First-principles data

r2SCAN+U predicts that Na5Cu3HAs4O16 (space group P-1) has a number of 3d electrons per copper atom in filled states of 9.2, a centroid of the occupied Cu 3d PDOS (E_VBM = 0) of -3.12 eV, a number of 1s electrons per hydrogen atom in filled states of 0.4, a centroid of the occupied H 1s PDOS (E_VBM = 0) of -7.21 eV, a number of 4s electrons per arsenic atom in filled states of 0.5 and a centroid of the occupied As 4s PDOS (E_VBM = 0) of -8.58 eV.
DFT-r2SCAN gives ZnNi2Se3 (space group P-3m1) a number of 3d electrons per zinc atom in filled states of 10, a zinc 3d band centre (filled states only, Fermi level at zero) of -7.36 eV, a number of 3d electrons per nickel atom in filled states of 8.7, a nickel 3d band centre (filled states only, Fermi level at zero) of -2.43 eV, a number of 4p electrons per selenium atom in filled states of 4.5 and a selenium 4p band centre (filled states only, Fermi level at zero) of -3.95 eV.
DFT-r2SCAN gives CrPd5Bi (space group P4/mmm) a number of 3d electrons per chromium atom in filled states of 4.8, a chromium 3d band centre (filled states only, Fermi level at zero) of -1.66 eV, a number of 4d electrons per palladium atom in filled states of 9.4, a palladium 4d band centre (filled states only, Fermi level at zero) of -2.81 eV, a number of 6s electrons per bismuth atom in filled states of 1.7 and a bismuth 6s band centre (filled states only, Fermi level at zero) of -11.45 eV.
DFT-r2SCAN predicts that La3Mg7Ga4 (space group C2/m) has a number of 5d electrons per lanthanum atom in filled states of 2.5, a lanthanum 5d band centre (filled states only, Fermi level at zero) of -1.60 eV, a number of 4f electrons per lanthanum atom in filled states of 0.1, a lanthanum 4f band centre (filled states only, Fermi level at zero) of -1.09 eV, a number of 4s electrons per gallium atom in filled states of 1.4 and a gallium 4s band centre (filled states only, Fermi level at zero) of -6.16 eV.
DFT-r2SCAN predicts that umangite (Cu3Se2) has a number of 3d electrons per copper atom in filled states of 9.7, a copper 3d band centre (filled states only, Fermi level at zero) of -2.61 eV, a number of 4p electrons per selenium atom in filled states of 4.8 and a selenium 4p band centre (filled states only, Fermi level at zero) of -4.00 eV.
DFT-r2SCAN gives Cr3Ni12Zn (space group P4/mmm) a number of 3d electrons per chromium atom in filled states of 5.1, a chromium 3d band centre (filled states only, Fermi level at zero) of -2.48 eV, a number of 3d electrons per nickel atom in filled states of 8.8, a nickel 3d band centre (filled states only, Fermi level at zero) of -2.12 eV, a number of 3d electrons per zinc atom in filled states of 10 and a zinc 3d band centre (filled states only, Fermi level at zero) of -7.34 eV.
r2SCAN+rVV10 gives C3H7N5O6 (space group P-1) a number of 2p electrons per carbon atom in filled states of 1.8, a centroid of the occupied C 2p PDOS (E_VBM = 0) of -6.09 eV, a number of 1s electrons per hydrogen atom in filled states of 0.4, a centroid of the occupied H 1s PDOS (E_VBM = 0) of -8.02 eV, a number of 2p electrons per oxygen atom in filled states of 4.6 and a centroid of the occupied O 2p PDOS (E_VBM = 0) of -3.49 eV.
DFT-r2SCAN predicts that La2AuGa7 (space group P4mm) has a number of 5d electrons per lanthanum atom in filled states of 2.1, a lanthanum 5d band centre (filled states only, Fermi level at zero) of -2.80 eV, a number of 4f electrons per lanthanum atom in filled states of 0.2, a lanthanum 4f band centre (filled states only, Fermi level at zero) of -1.62 eV, a number of 5d electrons per gold atom in filled states of 9.5 and a gold 5d band centre (filled states only, Fermi level at zero) of -5.67 eV.
r2SCAN+rVV10 gives KVOCl4 (space group C2) a number of 3p electrons per potassium atom in filled states of 6.0, a centroid of the occupied K 3p PDOS (E_VBM = 0) of -11.39 eV, a number of 3d electrons per vanadium atom in filled states of 3.1, a centroid of the occupied V 3d PDOS (E_VBM = 0) of -3.30 eV, a number of 2p electrons per oxygen atom in filled states of 4.5 and a centroid of the occupied O 2p PDOS (E_VBM = 0) of -3.55 eV.
r2SCAN+rVV10 predicts that Sr2BiTe (space group Cmcm) has a number of 6s electrons per bismuth atom in filled states of 1.8, a bismuth 6s band centre (filled states only, Fermi level at zero) of -10.49 eV, a number of 6p electrons per bismuth atom in filled states of 4.3, a bismuth 6p band centre (filled states only, Fermi level at zero) of -1.83 eV, a number of 5s electrons per tellurium atom in filled states of 1.8 and a tellurium 5s band centre (filled states only, Fermi level at zero) of -11.13 eV.
DFT-r2SCAN predicts that Nb12InAl3 (space group Pmmm) has a number of 4d electrons per niobium atom in filled states of 4.3, a niobium 4d band centre (filled states only, Fermi level at zero) of -1.82 eV, a number of 5s electrons per indium atom in filled states of 1.0, an indium 5s band centre (filled states only, Fermi level at zero) of -6.54 eV, a number of 5p electrons per indium atom in filled states of 2.3 and an indium 5p band centre (filled states only, Fermi level at zero) of -2.58 eV.
DFT-r2SCAN predicts that Sc2IO6 (space group P42/mnm) has a number of 3d electrons per scandium atom in filled states of 1.1, a scandium 3d band centre (filled states only, Fermi level at zero) of -4.37 eV, a number of 5p electrons per iodine atom in filled states of 1.7, an iodine 5p band centre (filled states only, Fermi level at zero) of -7.80 eV, a number of 2p electrons per oxygen atom in filled states of 4.9 and an oxygen 2p band centre (filled states only, Fermi level at zero) of -4.04 eV.
DFT-r2SCAN gives Y3Mg3Au2Ga (space group P-62m) a number of 4d electrons per yttrium atom in filled states of 2.2, an yttrium 4d band centre (filled states only, Fermi level at zero) of -1.99 eV, a number of 5d electrons per gold atom in filled states of 9.6, a gold 5d band centre (filled states only, Fermi level at zero) of -5.08 eV, a number of 4s electrons per gallium atom in filled states of 1.5 and a gallium 4s band centre (filled states only, Fermi level at zero) of -6.50 eV.
DFT-r2SCAN gives AgZn2Al6 (space group C2/c) a number of 4d electrons per silver atom in filled states of 9.7, a silver 4d band centre (filled states only, Fermi level at zero) of -5.99 eV, a number of 3d electrons per zinc atom in filled states of 9.9, a zinc 3d band centre (filled states only, Fermi level at zero) of -8.14 eV, a number of 3p electrons per aluminum atom in filled states of 2.3 and an aluminum 3p band centre (filled states only, Fermi level at zero) of -4.32 eV.
DFT-r2SCAN predicts that TiPdPtCu (space group I-4m2) has a number of 3d electrons per titanium atom in filled states of 2.8, a titanium 3d band centre (filled states only, Fermi level at zero) of -2.61 eV, a number of 4d electrons per palladium atom in filled states of 9.2, a palladium 4d band centre (filled states only, Fermi level at zero) of -3.74 eV, a number of 5d electrons per platinum atom in filled states of 9.0 and a platinum 5d band centre (filled states only, Fermi level at zero) of -3.90 eV.
DFT-r2SCAN predicts that LiRuAs (space group P4/nmm) has a number of 4d electrons per ruthenium atom in filled states of 7.5, a ruthenium 4d band centre (filled states only, Fermi level at zero) of -2.41 eV, a number of 4s electrons per arsenic atom in filled states of 1.6, an arsenic 4s band centre (filled states only, Fermi level at zero) of -11.68 eV, a number of 4p electrons per arsenic atom in filled states of 3.7 and an arsenic 4p band centre (filled states only, Fermi level at zero) of -3.91 eV.
DFT-r2SCAN gives Sc2IrPdAl4 (space group Amm2) a number of 3d electrons per scandium atom in filled states of 1.8, a scandium 3d band centre (filled states only, Fermi level at zero) of -2.00 eV, a number of 5d electrons per iridium atom in filled states of 8.2, an iridium 5d band centre (filled states only, Fermi level at zero) of -3.08 eV, a number of 4d electrons per palladium atom in filled states of 9.3 and a palladium 4d band centre (filled states only, Fermi level at zero) of -4.14 eV.
DFT-r2SCAN gives Mn2Ta9S6 (space group P-62m) a number of 3d electrons per manganese atom in filled states of 5.9, a manganese 3d band centre (filled states only, Fermi level at zero) of -2.14 eV, a number of 5d electrons per tantalum atom in filled states of 4.0, a tantalum 5d band centre (filled states only, Fermi level at zero) of -3.03 eV, a number of 3p electrons per sulfur atom in filled states of 4.4 and a sulfur 3p band centre (filled states only, Fermi level at zero) of -5.12 eV.
DFT-r2SCAN predicts that Fe4Pt5Ag (space group P4/mmm) has a number of 3d electrons per iron atom in filled states of 6.5, an iron 3d band centre (filled states only, Fermi level at zero) of -3.38 eV, a number of 5d electrons per platinum atom in filled states of 9.1, a platinum 5d band centre (filled states only, Fermi level at zero) of -3.56 eV, a number of 4d electrons per silver atom in filled states of 9.8 and a silver 4d band centre (filled states only, Fermi level at zero) of -4.50 eV.
DFT-r2SCAN gives BaNiIn2 (space group Cmcm) a number of 5p electrons per barium atom in filled states of 5.9, a barium 5p band centre (filled states only, Fermi level at zero) of -13.89 eV, a number of 3d electrons per nickel atom in filled states of 9.0, a nickel 3d band centre (filled states only, Fermi level at zero) of -1.43 eV, a number of 5s electrons per indium atom in filled states of 1.3 and an indium 5s band centre (filled states only, Fermi level at zero) of -5.54 eV.
r2SCAN+rVV10 gives C12H11HgI2N9O (space group P-1) a number of 5d electrons per mercury atom in filled states of 9.9, a centroid of the occupied Hg 5d PDOS (E_VBM = 0) of -5.31 eV, a number of 2p electrons per carbon atom in filled states of 2.6, a centroid of the occupied C 2p PDOS (E_VBM = 0) of -5.04 eV, a number of 2p electrons per oxygen atom in filled states of 5.0 and a centroid of the occupied O 2p PDOS (E_VBM = 0) of -3.14 eV.
DFT-r2SCAN gives Cd2Ge3O8 (space group C2/m) a number of 2p electrons per oxygen atom in filled states of 5.1 and a centroid of the occupied O 2p PDOS (E_VBM = 0) of -2.73 eV.
DFT-r2SCAN predicts that Ge(SO4)2 (space group R3) has a number of 2p electrons per oxygen atom in filled states of 4.8 and a centroid of the occupied O 2p PDOS (E_VBM = 0) of -2.96 eV.
DFT-r2SCAN gives Sc6Mg5Ge (space group Cmmm) a number of 3d electrons per scandium atom in filled states of 2.1, a scandium 3d band centre (filled states only, Fermi level at zero) of -1.10 eV, a number of 4s electrons per germanium atom in filled states of 1.5, a germanium 4s band centre (filled states only, Fermi level at zero) of -8.78 eV, a number of 4p electrons per germanium atom in filled states of 3.6 and a germanium 4p band centre (filled states only, Fermi level at zero) of -2.70 eV.